[MS-B86bl] NaK2AlF6 (space group Fm-3m): unit-cell volume = 578.2 Å³, number of atoms in the cell = 40
[BEEF-vdW] InAgAs2 (space group P2/m): cell volume = 98.81 Å³, number of atoms in the cell = 4, volume per atom = 24.70 Å³
[WC] Fe2Cu3Ge (space group P63/mmc): unit cell volume (12 atoms) = 147.0 Å³
[PBE+D3(BJ)] ScSbTe3 (space group No. 12): conventional cell volume = 575.6 Å³, number of formula units Z = 4, volume per atom = 28.78 Å³
[LDA] Zn4TeSSe2 (space group Pm): unit cell volume = 175.2 Å³, number of atoms in the cell = 8, volume per atom = 21.90 Å³
[PBEsol] La4InTe3 (space group No. 139): cell volume (16 atoms) = 527.2 Å³
[r2SCAN+rVV10] C13H14ClN5 (space group No. 2): unit cell volume (Z = 2) = 589.4 Å³
[PBEsol] Zr8Si3Ge (space group P422): volume of the conventional unit cell = 228.0 Å³, number of atoms in the cell = 12, volume per atom = 19.00 Å³
[r2SCAN] Mg5Tl (space group No. 8): conventional cell volume = 847.1 Å³, number of formula units Z = 6
[r2SCAN+rVV10] Cr2Mo2Te5 (space group P-1): unit-cell volume = 1329 Å³, number of atoms in the cell = 54
[r2SCAN] BaSrMo2O6 (space group No. 225): conventional cell volume = 520.4 Å³, number of formula units Z = 4
[PET-OMat-S (machine-learned potential)] LiTl2Bi3Se6 (space group No. 12): cell volume V (24 atoms) = 693.0 Å³